First-principles data

K3F2Br (space group Immm), +4.5% uniaxial strain along [100], other dimensions held / r²SCAN+rVV10 / computed min. direct gap 5.183 eV
tetragonal Na2GeMoN4 (space group I-4), under uniaxial strain of -0.8% in the [001] direction / optB88-vdW / computed min. direct gap 1.883 eV
monoclinic lanthanum zirconate (space group C2/m), -3% (001) biaxial strain / DFT-HSE06 / computed min. direct gap 5.903 eV / strain energy Es 17.63 meV/atom / direction-averaged in-plane stress σip (positive for tension) -5.099 GPa
triclinic H3Se2 (space group P1), at 3 gigapascals / r²SCAN+D3(BJ) / computed min. direct gap 2.628 eV
rhombohedral ScInSe3 (space group R3m) / HSEsol / computed min. direct gap 1.730 eV
rhombohedral CdInPTe (space group R3m) / DFT-HSE06 / computed min. direct gap 0.557 eV / mh* (harmonic average over directions) 0.169 mₑ
orthorhombic SrPb4Se4S (space group Immm), -1% (100) biaxial strain / DFT-PBEsol / computed min. direct gap 0.730 eV
tetragonal HfSn3O8 (space group P-4m2), under uniaxial strain of -1% in the [001] direction / DFT-HSE06 / computed min. direct gap 4.270 eV
tetragonal Cu4ZrS4 (space group I-42m), -1.6% (110) biaxial strain / DFT-HSE06 / computed min. direct gap 2.866 eV
tetragonal SrAgTeF (space group P4/nmm), (100)-oriented surface, d_slab = 6.4 Å / GW (G₀W₀@r²SCAN) / computed min. direct gap 2.092 eV
orthorhombic MgGa2SnN4 (space group Pmm2), keeping the MgSc2SnN4 lattice / DFT-HSE06 / computed min. direct gap 1.316 eV
triclinic CsVOBr3Cl (space group P1), keeping the RbVOBr3Cl lattice / DFT-r2SCAN / computed min. direct gap 1.223 eV